DFT results

* CoPt (space group Pmma, no. 51): r2SCAN imaginary dielectric function ε_2 (interband only) at 3 eV 15, imaginary dielectric function ε_2 (interband only) at 5 eV 6.8